We ran HSE06 hybrid DFT on the (001) surface of YAsTe (Pnma) (6.0 Å film) and found that its workfunction is 4.52 eV.
When C12H15Cl2O4P (P21) is calculated with r2SCAN+rVV10, the per-atom electron population of the occupied C(2p) states is 2.8, the centroid of the occupied C 2p PDOS (E_VBM = 0) is -4.59 eV, the per-atom electron population of the occupied H(1s) states is 0.7, the centroid of the occupied H 1s PDOS (E_VBM = 0) is -5.05 eV, the per-atom electron population of the occupied P(3p) states is 1.3 and the centroid of the occupied P 3p PDOS (E_VBM = 0) is -5.78 eV.
When the sillimanite-type lithium zinc fluorosulfate(1 0 1) surface (terminated by a half layer of Li over F) is calculated with r2SCAN meta-GGA, the surface energy γ is 0.68 J/m².
When La2IrPdAg (P4/nmm) is calculated with r2SCAN meta-GGA, the N_5d(EF) of La in states/(eV·La atom) is 0.40, the N_4f(EF) of La in states/(eV·La atom) is 0.041, the N_5d(EF) of Ir in states/(eV·Ir atom) is 0.093, the N_4d(EF) of Pd in states/(eV·Pd atom) is 0.073 and the N_4d(EF) of Ag in states/(eV·Ag atom) is 0.027.
We ran Tersoff (force field) on Si3Ge7 (R3m) and found that its frequency of the lowest Γ-point optical mode (negative values denote imaginary frequencies) is 64.62 cm⁻¹.
When CuPt2O3 (Cccm) is calculated with HSE06 hybrid DFT, the calculated VBM–CBM gap is 2.16 eV.
When Zn2ScSbO6 (R3) is calculated with r2SCAN meta-GGA, the u_rms of Zn along c at 298 K is 0.104 Å, the √⟨u_⊥c²⟩ of Zn at 298 K is 0.075 Å, the u_rms of Sc along c at 298 K is 0.067 Å, the √⟨u_⊥c²⟩ of Sc at 298 K is 0.064 Å, the u_rms of Sb along c at 298 K is 0.056 Å and the √⟨u_⊥c²⟩ of Sb at 298 K is 0.053 Å.
When a C substitutional on O (CO) in Ti3W(PO4)6 (R3) (site 9b, x/a = 0.18, y/b = 0.72, z/c = 0.83) is calculated with HSE06 hybrid DFT (remark: further charges may be stable), the (+1/0) level relative to the valence band maximum is 2.97 eV, the (+1/0) level's depth below the conduction band minimum is 0.96 eV, the (0/-1) level relative to the valence band maximum is 3.57 eV and the (0/-1) level's depth below the conduction band minimum is 0.36 eV.
We ran DFT (PBEsol) on Pb7S2SeTe4 (R3m) and found that its E_f is -0.44 eV/atom.
When La3NiInS7 (P63) (at a temperature of 600 K) is calculated with r2SCAN meta-GGA, the cutoff frequency for 50% of the phonon heat transport in 100 nm grains is 34 cm⁻¹ and the cutoff frequency for 90% of the phonon heat transport in 100 nm grains is 95 cm⁻¹.
We ran r2SCAN meta-GGA on strontium disulfide (SrS2) (I4/mcm) and found that its G-modulus is 31 GPa and its Young's modulus (Y) is 78 GPa.
When Ba2MoO5 (Pnma) is calculated with G0W0 from r2SCAN, the calculated QP gap at the G0W0 level is 3.85 eV.
When Ca2AgAuP2 (C2/m) is calculated with r2SCAN meta-GGA, the calculated VBM–CBM gap is 0.00 eV.
We ran r2SCAN meta-GGA on Ca3InAs2N (Immm) (remark: has imaginary modes; may be too low, without LO-TO splitting) and found that its phonon cutoff frequency is 550 cm⁻¹.
When TaMnFeCo (F-43m) is calculated with r2SCAN meta-GGA, the plasma frequency ωp is 3.56 eV, the vF,rms is 3.81 ×10⁵ m/s, the ρλ is 16.5 ×10⁻¹⁶ Ω m² and the transport spin polarization Pt is 80 %.
When U4Co3Ni (Pmm2) is calculated with the RPA on the volume (on r2SCAN's orbitals), the V_RPA is 16.86 A^3/atom.